Calculations on YHfSbO₆ in P3̄1c with DFT-r2SCAN yield a vib. entropy (50 K) of 11.7 J/(mol K), a vib. entropy (100 K) of 43.2 J/(mol K), a vib. entropy (200 K) of 112.5 J/(mol K), a vib. entropy (298 K) of 172.8 J/(mol K), a vib. entropy (600 K) of 306.9 J/(mol K) and a vib. entropy (1000 K) of 416.7 J/(mol K). Calculations on HfRh₅Ni₂ in I4/mmm with PBEsol+DMFT yield an electronic heat capacity coefficient of 38.920 mJ/(mol K²).